Calculated properties

Formula  Symmetry  Case  Theory  Result
La5ZnGa4  P4/mmm  -  r2SCAN  n(La 5d) per atom summed over filled states 2.3; band center ε_5d − E_F of occupied La states -1.80 eV; n(La 4f) per atom summed over filled states 0.2; band center ε_4f − E_F of occupied La states -0.93 eV; n(Zn 3d) per atom summed over filled states 9.9; band center ε_3d − E_F of occupied Zn states -7.17 eV
LiPu2Cl8  No. 12  -  HSE06  calculated VBM–CBM gap 0.00 eV
WMo2PtN  No. 123  -  r2SCAN  absorptive part of the interband relative permittivity at 3 eV 16; absorptive part of the interband relative permittivity at 5 eV 11
rock-salt GeSe  Fm-3m  electrons  HSE06 + spin-orbit coupling  highest power factor normalised by the relaxation time at 300 K with a Seebeck coefficient of magnitude no less than 100 microvolts per K 9.4 ×10¹⁰ W/(m K² s); highest power factor normalised by the relaxation time at 600 K with a Seebeck coefficient of magnitude no less than 100 microvolts per K 73 ×10¹⁰ W/(m K² s)
BaNiSi  No. 64  -  r2SCAN  rigidity modulus 24.1 GPa; Young modulus 63.6 GPa; Poisson coefficient 0.32; density ρ 5.10 g/cm³; modulus of hydrostatic compression 55.2 GPa; universal elastic anisotropy (A_U) 1.8
HfNi2Pt  No. 123  -  r2SCAN  unscreened Drude ħω_p 2.59 eV; lowest principal unscreened plasma frequency 2.25 eV; energy of the lowest-lying plasmon 9.02 eV; threshold photon energy ħω_ib for interband absorption 0.66 eV; solar absorptance α_s (opaque) 42 %; visible light transmittance of a 10 nm film 11 %
Al2CrO5  No. 15  -  r2SCAN + spin-orbit coupling  spin-only magnetisation 0.32 T
Ba3U2VS9  No. 164  -  HSE06  calculated VBM–CBM gap 1.27 eV